Within PET-OMat-S (machine-learned potential), Sn4PbSi3 (space group R3m) is found to have a conventional cell volume (hexagonal axes, Z = 3) of 738.8 Å³.

Within r2SCAN+rVV10, AuNa₂RbSi₄ (space group Pmmn) is found to have a conventional cell volume (Z = 2) of 399.0 Å³.

Within DFT (PBEsol), Al₆Ta₅ (space group Cmmm) is found to have a unit cell volume of 358.0 Å³ and a number of formula units Z of 2.

IrPtSbSiSn (space group P2₁) was studied in r2SCAN+rVV10, where its unit cell volume (80 atoms) equals 1538 Å³ and its volume per atom equals 19.22 Å³.

Within DFT (r2SCAN), Ag2Au9Ga (space group P4/mmm) is found to have a volume of the conventional unit cell (Z = 1) of 207.8 Å³.

Ba₂NbO₆Sc (space group P4/mmm) was studied in DFT (PBEsol), where its unit cell volume equals 137.9 Å³ and its number of atoms in the cell equals 10.

Within PET-OMat-S (machine-learned potential), AgCu₂Sn (space group Fm3̄m) is found to have a cell volume V (16 atoms) of 257.9 Å³.

Within r2SCAN+rVV10, rhombohedral perovskite lanthanum gallium oxide is found to have a cell volume (hexagonal axes) of 351.9 Å³ and a number of atoms in the cell of 30.

HRbSbSc (space group P3m1) was studied in GAM, where its unit-cell volume equals 132.7 Å³, its number of atoms in the cell equals 4 and its volume per atom equals 33.18 Å³.

InTi (space group Pnma) was studied in DFT (r2SCAN), where its unit-cell volume equals 156.4 Å³, its number of atoms in the cell equals 8 and its volume per atom equals 19.55 Å³.

BaSrGe4As4 (space group P2/m) was studied in r2SCAN+rVV10, where its unit cell volume (10 atoms) equals 244.6 Å³ and its volume per atom equals 24.46 Å³.

Within PBE+U, B₂FNiO₄ (space group P3₂) is found to have a unit cell volume of 242.9 Å³, a number of formula units Z of 3 and a volume per atom of 10.12 Å³.